Simulation summary

With DFT-PBEsol, we obtain for ThVB₄ (space group Cmmm) a cell volume of 256.8 Å³ and a number of formula units Z of 4.

With PET-OMat-S (machine-learned potential), we obtain for ZrTi₂Fe₂Cu (space group I4mm) a volume of the unit cell of 347.4 Å³ and a number of formula units Z of 4.

Calculations on Ni₂MnSeS₂ (space group P6₃/mmc) with DFT-r2SCAN yield a volume of the unit cell of 188.8 Å³ and a number of formula units Z of 2.

Calculations on Ti4Al2CO (space group P-3m1) with MACE-MPA-0 (machine-learned potential) yield a unit-cell volume (Z = 1) of 107.3 Å³ and a volume per atom of 13.41 Å³.

Calculations on HfSn₄S₃Se₇ (space group P3m1) with r2SCAN+D3(BJ) yield a unit cell volume (15 atoms) of 375.9 Å³ and a volume per atom of 25.06 Å³.

With DFT-PBEsol, we obtain for PtNi₃SiGe₃ (space group Pm) a cell volume of 109.2 Å³ and a number of atoms in the cell of 8.

Calculations on Ca₂SbBr (space group P4/mmm) with AM05 yield a unit cell volume of 120.9 Å³ and a number of atoms in the cell of 4.

Calculations on Al₂InGa₉N₁₂ (space group Cm) with DFT-PBEsol yield a unit cell volume (Z = 2) of 552.3 Å³.

With DFT-PBEsol, we obtain for LiVCoAl (space group F4̄3m) a unit-cell volume (16 atoms) of 185.7 Å³ and a volume per atom of 11.61 Å³.

Calculations on In2GaN3 (space group P3m1) with PET-OMat-S (machine-learned potential) yield a volume of the conventional unit cell (12 atoms) of 175.8 Å³ and a volume per atom of 14.65 Å³.

With EAM (force field), we obtain for Co₄PtPd₂Ni₃ (space group P4mm) a conventional cell volume of 122.1 Å³, a number of formula units Z of 1 and a volume per atom of 12.21 Å³.

Calculations on LiZr₃₀Ge₈N₁₀Te₄ (space group P2/m) with DFT-r2SCAN yield a unit cell volume of 977.8 Å³ and a number of formula units Z of 1.

With DFT-r2SCAN, we obtain for CuAgGa (space group P4/nmm) a unit cell volume (Z = 2) of 88.14 Å³.

Calculations on SiGe3C4 (space group P-43m) with CHGNet 0.3.0 (machine-learned potential) yield a unit-cell volume of 93.84 Å³, a number of formula units Z of 1 and a volume per atom of 11.73 Å³.

Calculations on Hf3CoRu2B3 (space group Amm2) with MACE-MPA-0 (machine-learned potential) yield a unit-cell volume of 228.3 Å³, a number of formula units Z of 2 and a volume per atom of 12.69 Å³.

Calculations on In₅GaN₆ (space group P3m1) with DFT-PBEsol yield a unit cell volume (12 atoms) of 177.8 Å³ and a volume per atom of 14.81 Å³.

Calculations on zinc fluorozirconate (space group R3̄) with DFT-r2SCAN yield a unit cell volume (hexagonal axes, 24 atoms) of 345.1 Å³ and a volume per atom of 14.38 Å³.

Calculations on Sr₃Ca₃GeS₈ (space group R3̄m) with DFT-PBEsol yield a unit cell volume (hexagonal axes) of 1131 Å³ and a number of atoms in the cell of 45.

Calculations on Y₁₀FeNiTe₈ (space group P4/m) with DFT-PBEsol yield a unit-cell volume (20 atoms) of 541.8 Å³.

Calculations on MgIn (space group R3̄m) with DFT-r2SCAN yield a unit cell volume (hexagonal axes, 6 atoms) of 139.9 Å³.

Calculations on MAB phase Mo₂AlB₂ with DFT-r2SCAN yield a cell volume (10 atoms) of 110.5 Å³.

Calculations on Ag₆SeF₅ (space group C2/m) with DFT-r2SCAN yield a cell volume of 367.9 Å³, a number of formula units Z of 2 and a volume per atom of 15.33 Å³.

Calculations on ScRhIrGa (space group F-43m) with DFT-r2SCAN yield a cell volume V of 238.4 Å³ and a number of formula units Z of 4.

Calculations on Pb3Mg4TiO12 (space group Pbca) with r2SCAN+rVV10 yield a cell volume of 953.6 Å³ and a number of formula units Z of 4.

Calculations on ordered Zn₃P₀.₅As₁.₅ (space group R3̄m) with DFT-PBE yield a unit cell volume (hexagonal axes) of 620.4 Å³, a number of atoms in the cell of 30 and a volume per atom of 20.68 Å³.

With DFT-r2SCAN, we obtain for Ni2IrPt2 (space group P2/m) a cell volume V of 134.2 Å³ and a number of formula units Z of 2.

Calculations on RbPd₂Se₃ (space group P3̄m1) with DFT-r2SCAN yield a volume of the unit cell of 326.9 Å³ and a number of formula units Z of 2.

Calculations on Hf₂SbS (space group R3m) with DFT-PBEsol yield a cell volume V (hexagonal axes, 12 atoms) of 235.2 Å³ and a volume per atom of 19.60 Å³.

Calculations on Ta₄CuAgAl₆ (space group C2/m) with MACE-MPA-0 (machine-learned potential) yield a unit-cell volume of 379.6 Å³ and a number of formula units Z of 2.

With DFT-PBE, we obtain for H₃B₇O₉ (space group R3) a volume of the unit cell (hexagonal axes, Z = 3) of 1574 Å³ and a volume per atom of 27.61 Å³.

Calculations on ZrPd₂In (space group P4/mmm) with vdW-DF-cx yield a unit-cell volume of 72.69 Å³ and a number of formula units Z of 1.

With SG4, we obtain for Ag₃Au₃Zn₄ (space group C2/m) a unit cell volume of 310.7 Å³ and a number of formula units Z of 2.